{"formula": "MgGa2Te4", "sg": "R-3m", "xc": "r²SCAN+rVV10", "E_above_hull [meV/atom]": 27, "cohesive energy of the solid [eV/atom]": 3.10, "theoretical density [g cm⁻³]": 5.21, "spin-orbit-corrected formation energy per atom [eV/atom]": -0.539}
{"formula": "C30H38N4O6S2", "sg": "P-1", "xc": "r²SCAN+rVV10", "E_above_hull [meV/atom]": 154, "cohesive energy of the solid [eV/atom]": 4.76, "theoretical density [g cm⁻³]": 1.42}
{"formula": "CuFeAlO4", "sg": "P2_1", "xc": "r²SCAN+U", "E_above_hull [meV/atom]": 53, "theoretical density [g cm⁻³]": 5.03}
{"formula": "Cs2In2Bi2O", "sg": "C2/m", "xc": "r²SCAN+rVV10", "E_above_hull [meV/atom]": 21, "cohesive energy of the solid [eV/atom]": 2.92, "theoretical density [g cm⁻³]": 6.44, "spin-orbit-corrected formation energy per atom [eV/atom]": -0.809}
{"formula": "Rb3K3Se4S2", "sg": "P-62m", "xc": "r²SCAN+rVV10", "E_above_hull [meV/atom]": 13, "cohesive energy of the solid [eV/atom]": 2.96, "theoretical density [g cm⁻³]": 3.00}
{"formula": "C15H12BF4N3O", "sg": "P-1", "xc": "r²SCAN+rVV10", "E_above_hull [meV/atom]": 229, "cohesive energy of the solid [eV/atom]": 5.24, "theoretical density [g cm⁻³]": 1.71}
{"formula": "Mn2InCr3Se8", "sg": "R-3m", "xc": "r2SCAN", "E_above_hull [meV/atom]": 19, "cohesive energy of the solid [eV/atom]": 3.67, "theoretical density [g cm⁻³]": 5.32}
{"formula": "Ag2PbGeF8", "sg": "P2/m", "xc": "r2SCAN", "E_above_hull [meV/atom]": 51, "cohesive energy of the solid [eV/atom]": 3.75, "theoretical density [g cm⁻³]": 6.10, "spin-orbit-corrected formation energy per atom [eV/atom]": -2.095}